Computed values

La3ZnSn2 (No. 62) | r2SCAN meta-GGA | distance to the convex hull 34 meV/atom | atomization energy per atom 4.07 eV per atom | Fermi-level density of states 0.38 per eV per atom | γ_band 5.46 mJ/(mol K²) | crystal density 6.42 g/cm^3 | energy of formation including the spin-orbit interaction -0.778 eV per atom
Ta2V4Ga3N3 (C2/c) | r2SCAN meta-GGA | distance to the convex hull 52 meV/atom | atomization energy per atom 5.61 eV per atom | Fermi-level density of states 0.43 per eV per atom | γ_band 12.2 mJ/(mol K²) | crystal density 9.14 g/cm^3 | energy of formation including the spin-orbit interaction -0.814 eV per atom
BaEuMgBi2 (No. 36) | r²SCAN+rVV10 | distance to the convex hull 0.0 meV/atom | atomization energy per atom 3.32 eV per atom | Fermi-level density of states 0.07 per eV per atom | γ_band 0.80 mJ/(mol K²) | crystal density 6.81 g/cm^3 | energy of formation including the spin-orbit interaction -0.992 eV per atom
La8RuCu2 (No. 12) | r2SCAN meta-GGA | distance to the convex hull 66 meV/atom | atomization energy per atom 4.25 eV per atom | Fermi-level density of states 0.98 per eV per atom | γ_band 25.4 mJ/(mol K²) | crystal density 6.80 g/cm^3
Sr3AuIn3Ge2 (No. 189) | r2SCAN meta-GGA | distance to the convex hull 18 meV/atom | atomization energy per atom 3.30 eV per atom | Fermi-level density of states 0.21 per eV per atom | γ_band 4.50 mJ/(mol K²) | crystal density 6.71 g/cm^3 | energy of formation including the spin-orbit interaction -0.667 eV per atom
V14WAl (No. 65) | r2SCAN meta-GGA | distance to the convex hull 26 meV/atom | atomization energy per atom 4.87 eV per atom | Fermi-level density of states 1.00 per eV per atom | γ_band 37.8 mJ/(mol K²) | crystal density 7.01 g/cm^3 | energy of formation including the spin-orbit interaction -0.060 eV per atom
Pd2AuIn (P4/mmm) | r2SCAN meta-GGA | distance to the convex hull 0.0 meV/atom | atomization energy per atom 3.98 eV per atom | Fermi-level density of states 0.18 per eV per atom | γ_band 1.72 mJ/(mol K²) | crystal density 13.11 g/cm^3 | energy of formation including the spin-orbit interaction -0.481 eV per atom
ScTi2InC (No. 123) | r2SCAN meta-GGA | distance to the convex hull 32 meV/atom | atomization energy per atom 5.35 eV per atom | Fermi-level density of states 0.49 per eV per atom | γ_band 5.75 mJ/(mol K²) | crystal density 5.46 g/cm^3
Mg4Pd2CuAg (No. 166) | r2SCAN meta-GGA | distance to the convex hull 24 meV/atom | atomization energy per atom 3.15 eV per atom | Fermi-level density of states 0.34 per eV per atom | γ_band 6.40 mJ/(mol K²) | crystal density 6.19 g/cm^3
Zr2P (No. 62) | r2SCAN meta-GGA | distance to the convex hull 20 meV/atom | atomization energy per atom 6.10 eV per atom | Fermi-level density of states 0.77 per eV per atom | γ_band 5.43 mJ/(mol K²) | crystal density 6.29 g/cm^3
Ba3CaZn8 (P3m1) | r2SCAN meta-GGA | distance to the convex hull 73 meV/atom | atomization energy per atom 1.84 eV per atom | Fermi-level density of states 0.50 per eV per atom | γ_band 14.0 mJ/(mol K²) | crystal density 5.69 g/cm^3
CsSrAg2Te4 (No. 107) | r²SCAN+rVV10 | distance to the convex hull 9 meV/atom | atomization energy per atom 3.22 eV per atom | Fermi-level density of states 0.24 per eV per atom | γ_band 4.56 mJ/(mol K²) | crystal density 6.18 g/cm^3 | energy of formation including the spin-orbit interaction -0.836 eV per atom